Simulation summary

BaCdSbF (P4/nmm), electron transport; r2SCAN with spin–orbit coupling (remark: The undoped crystal's own electrons and holes change the coefficient by 10 μV/K or more up to 10¹⁸ per cm³ at 600 K and up to 10¹⁹ at 900 K, and the second set's often at heavier doping and lower temperature too. Those values hang on the gap, and on giving electrons and holes the same relaxation time. r2SCAN usually makes a gap too narrow. HSE06 gives these bands a gap of 0.65 eV); largest ratio of power factor to scattering time at 300 K 4.6 ×10¹⁰ W/(m K² s); largest ratio of power factor to scattering time at 600 K 10 ×10¹⁰ W/(m K² s); largest ratio of power factor to scattering time at 900 K 15 ×10¹⁰ W/(m K² s)
CoAs2O6 (P-31m); HSE (remark: not the ground state); lattice parameter along the a axis 4.773 Å; c-axis lattice parameter 4.519 Å; calculated density 5.677 g/cm3; ⟨dNN⟩ 1.858 Å; shortest interatomic distance 1.822 Å [expt.: a = 4.78, c = 4.5 Å (PbSb2O6 type)]
KTl3Be2F8 (P-3m1); r²SCAN; mean net atomic charge of K from Bader analysis 0.89 e; mean net atomic charge of Tl from Bader analysis 0.88 e; mean net atomic charge of Be from Bader analysis 1.78 e; mean net atomic charge of F from Bader analysis -0.89 e
Ca2MnGeO6 (P21/c), 600 K; r2SCAN+U; intragrain lattice thermal conductivity along a for a grain size of 100 nm 3.4 W m⁻¹ K⁻¹; single-grain lattice thermal conductivity κl (b axis, 100 nm grain) 3.4 W m⁻¹ K⁻¹; lattice contribution to the thermal conductivity along c within one grain of size 100 nm 3.6 W m⁻¹ K⁻¹